First-principles data

- Sr₆GaAs₅ in P6₃/mcm: PET-OMAD-S (machine-learned potential) unit cell volume (Z = 2) 798.6 Å³, volume per atom 33.27 Å³
- RhAl₂ in Fm3̄m: r2SCAN meta-GGA cell volume V 197.8 Å³, number of atoms in the cell 12
- TiNiSi in F4̄3m: DFT (PBE) volume of the conventional unit cell 173.3 Å³, number of atoms in the cell 12
- Ru2Rh3NiAl6 in Pmmm: r2SCAN meta-GGA cell volume (Z = 1) 156.0 Å³, volume per atom 13.00 Å³
- TaCu2 in Immm: rVV10 volume of the conventional unit cell 86.50 Å³, number of formula units Z 2, volume per atom 14.42 Å³
- TaHf₂W₃ in P4/mmm: OFR2 conventional cell volume (6 atoms) 105.2 Å³
- Nb₂RuCo₃ in P6₃/mmc: PET-OMat-S (machine-learned potential) unit cell volume (12 atoms) 160.5 Å³
- ScMg₂Si₂ in P2₁/m: r2SCAN meta-GGA unit cell volume (Z = 16) 1584 Å³, volume per atom 19.80 Å³
- CoNi₂Sb₈ in P1̄: BEEF-vdW cell volume V 255.0 Å³, number of formula units Z 1
- LiCeCd₆ in P4/mmm: r2SCAN meta-GGA volume of the conventional unit cell (8 atoms) 179.3 Å³
- A15 Nb₃Rh: PET-OMAD-S (machine-learned potential) unit cell volume 133.5 Å³, number of atoms in the cell 8
- Sb2CrO2Se3 in I4/mmm: BEEF-vdW cell volume V 301.6 Å³, number of atoms in the cell 16
- CaAg₆Sb₂ in P4/mmm: r2SCAN+SOC volume of the unit cell 194.4 Å³, number of atoms in the cell 9
- InAgO in Cmme: DFT (PBEsol) cell volume (12 atoms) 215.6 Å³
- CoIrPdNi5Si8 in Pm: GFN1-xTB (tight binding) unit cell volume 223.9 Å³, number of formula units Z 1
- Tm₂Re₃Si₅ in P4/mnc: r2SCAN meta-GGA unit cell volume 648.4 Å³, number of formula units Z 4